When TiCs₂F₅ in #47 is calculated with r2SCAN+U, the energy above hull is 0.0 meV/atom and the density is 3.79 g/cm³.

When V₂Ba₃S₇ in #173 is calculated with r2SCAN+rVV10, the energy above hull is 0.0 meV/atom, the cohesive energy is 5.01 eV/atom and the density is 3.86 g/cm³.

When antifluorite sodium telluride is calculated with r2SCAN+rVV10, the energy above hull is 0.0 meV/atom, the cohesive energy is 2.69 eV/atom, the density is 3.04 g/cm³ and the formation energy with spin-orbit coupling is -1.098 eV/atom. Experimentally, it has a cohesive energy of 2.52 eV per atom (heats of formation), a density of 2.9 g/cm³ and a formation enthalpy of -343.2 kJ/mol.

When CuTl₂F₈ in #12 is calculated with r2SCAN, the energy above hull is 20 meV/atom, the cohesive energy is 3.31 eV/atom, the density is 7.19 g/cm³ and the formation energy with spin-orbit coupling is -1.913 eV/atom.

When MgAgRbSe₂ in #67 is calculated with r2SCAN+rVV10, the energy above hull is 19 meV/atom, the cohesive energy is 3.32 eV/atom and the density is 4.47 g/cm³.

We ran r2SCAN+U on URb₃I₂Cl₆ in #12 and found that its energy above hull is 86 meV/atom and its density is 3.33 g/cm³.

When CoTl₃Na₄O₈ in #166 is calculated with r2SCAN, the energy above hull is 75 meV/atom, the cohesive energy is 3.61 eV/atom, the density is 7.44 g/cm³ and the formation energy with spin-orbit coupling is -1.214 eV/atom.

When KNaSrBr4 in Imma is calculated with r2SCAN+rVV10, the energy above hull is 58 meV/atom, the cohesive energy is 3.49 eV/atom and the density is 3.28 g/cm³.

We ran r2SCAN+rVV10 on NpLa₃K₄Se₈ in #166 and found that its energy above hull is 1 meV/atom, its cohesive energy is 4.71 eV/atom, its density is 4.76 g/cm³ and its formation energy with spin-orbit coupling is -1.990 eV/atom.

We ran r2SCAN on Na₂PbB₂O₆ in #148 and found that its energy above hull is 0.0 meV/atom, its cohesive energy is 5.17 eV/atom, its density is 4.94 g/cm³ and its formation energy with spin-orbit coupling is -2.020 eV/atom.

We ran r2SCAN+U on SnMnLaBaO₆ in #8 and found that its energy above hull is 61 meV/atom, its density is 6.81 g/cm³ and its formation energy with spin-orbit coupling is -2.718 eV/atom.

We ran r2SCAN+rVV10 on platinum disulfide in #14 and found that its energy above hull is 65 meV/atom, its cohesive energy is 4.47 eV/atom, its density is 7.37 g/cm³ and its formation energy with spin-orbit coupling is -0.355 eV/atom. Measurements on PtS2 (P-3m1) find a cohesive energy of 4.25 eV per atom (heats of formation), a density of 7.66 g/cm³ (298 K) and a formation enthalpy of -108.8 kJ/mol.

We ran r2SCAN+rVV10 on NbIn₂Br₄Cl₂ in #12 and found that its energy above hull is 60 meV/atom, its cohesive energy is 3.37 eV/atom and its density is 4.52 g/cm³.

We ran r2SCAN on Na3PuO4 in Cmmm and found that its energy above hull is 8 meV/atom, its cohesive energy is 4.64 eV/atom, its density is 5.88 g/cm³ and its formation energy with spin-orbit coupling is -2.451 eV/atom.

We ran r2SCAN on NpZnYO₆ in #163 and found that its energy above hull is 68 meV/atom, its cohesive energy is 5.73 eV/atom, its density is 6.75 g/cm³ and its formation energy with spin-orbit coupling is -2.780 eV/atom.

We ran r2SCAN on Cu₂NaAsSe₄ in #121 and found that its energy above hull is 47 meV/atom, its cohesive energy is 3.11 eV/atom and its density is 4.77 g/cm³.